BiSrO2Cl [I4mm] / r2SCAN+rVV10 / density 6.18 g/cm³ / energy above competing phases 38 meV/atom / cohesive energy 4.53 eV/atom
Sn4GeTe4Se [R3m] / r2SCAN+rVV10 / density 6.29 g/cm³ / energy above competing phases 28 meV/atom / cohesive energy 3.32 eV/atom
PbYCa [I4/mmm] / GGA-PBE / density 5.75 g/cm³ / cohesive energy 3.49 eV/atom / states at Fermi level 0.46 per eV per atom
Al3BC [P63/mmc] / r2SCAN+rVV10 / density 2.86 g/cm³ / cohesive energy 5.24 eV/atom
KTiO4B [P3] / r²SCAN / density 2.95 g/cm³ / energy above competing phases 59 meV/atom / cohesive energy 6.10 eV/atom
ScY4Ge3 [P-31m] / GGA-PBE / density 5.32 g/cm³ / energy above competing phases -2 meV/atom / cohesive energy 4.85 eV/atom / states at Fermi level 0.59 per eV per atom
Rb4OBr2 [I4/mmm] / GGA-PBE / density 3.21 g/cm³ / energy above competing phases 0 meV/atom / cohesive energy 2.70 eV/atom
Nb5K3O10 [C2] / r²SCAN / density 4.87 g/cm³ / energy above competing phases -3 meV/atom / cohesive energy 6.07 eV/atom / states at Fermi level 0.31 per eV per atom